Sn3ReSe8 [Cm] by rev-vdW-DF2 -> mean distance from Sn to its 6 nearest neighbours 2.887 Å